Simulation summary

glassy SiO<sub>2</sub>-GeO<sub>2</sub>-CaO (molar ratio 56:36:8) / r²SCAN+rVV10 (remark: a learned potential made the glass; this method failed its lab check; its conductivities tend to be low) / diffuson thermal conductivity (Allen-Feldman) at 300 K 0.718 W/m-K / thermal diffusivity at 300 K 0.397 mm²/s